RuPt2AgAl4 [No. 166]
functional: DFT (PBEsol)
conventional cell volume (hexagonal axes): 340.8 Å³
number of atoms in the cell: 24

Zn4SSe3 [No. 8]
functional: Stillinger-Weber (force field)
conventional cell volume: 353.3 Å³
number of atoms in the cell: 16

Ti2MoCr [No. 12]
functional: r2SCAN meta-GGA
conventional cell volume: 247.8 Å³
number of formula units Z: 4

SiGe [No. 160]
functional: r2SCAN meta-GGA
conventional cell volume (hexagonal axes): 511.7 Å³
number of formula units Z: 12